Simulation summary

r²SCAN run on Ba4Y3F17 in P1 finished: me* = 1.70 m0
r²SCAN run on Br4 I2 K2 Te1 in C2/m, -3% equibiaxial strain in (010) finished: V/N = 37 Å³ per atom
r²SCAN run on Hf1 La2 Pt4 Si3 in P-4m2 finished: Vzz at the La nucleus = 9.44 ×10²¹ V/m², electric field gradient asymmetry η at the lanthanum nucleus = 0.04, magnitude of the La quadrupole coupling constant = 47.0 MHz, maximum lanthanum nuclear quadrupole resonance (NQR) frequency = 10.1 MHz, electric field gradient asymmetry η at the hafnium nucleus = 0.00
r²SCAN run on alpha-HgCrO4 finished: elastic constant C46 = 2.1 GPa